Au3Pt3Hf2 (space group R32) was studied in r2SCAN, where its worst-axis ρ0λ equals 27.1 ×10⁻¹⁶ Ω m².